| compound | symmetry | theory | mean density of states in a window of roughly ±0.2 eV centred on EF [states/eV per atom] |
|---|---|---|---|
| barium palladium germanide (BaPdGe3) | I4mm, tetragonal | r2SCAN+D3(BJ)-ATM | 0.378 |